DFT results

Formula & Space group & Method & Binding energy of a hydrogen-like acceptor [meV] & Orbital radius of a hydrogen-like acceptor [Å] & Binding energy of a hydrogen-like donor [meV] & Orbital radius of a hydrogen-like donor [Å] & Static permittivity that screens a point charge \\
\hline
MgScInSe4 & Imma & r²SCAN+rVV10 & 83.2 & 6.0 & 19.7 & 26.0 & 13.9 \\